With r2SCAN with HSE06 band edges, we obtain for selenium incorporated on the phosphorus sublattice (Se$_{\mathrm{P}}$) in skutterudite IrP$_3$ (in the growth limit that most favours this defect) a formation energy (E$_F$ = E$_g$/2) of 1.15 eV. With r2SCAN with HSE06 band edges, we obtain for aluminum on the zinc site (Al$_{\mathrm{Zn}}$) in tetragonal CuZn$_2$AlS$_4$ [I$\bar{4}$2m, no. 121] (in the growth limit that most favours this defect) a formation energy (E$_F$ = E$_g$/2) of 0.42 eV.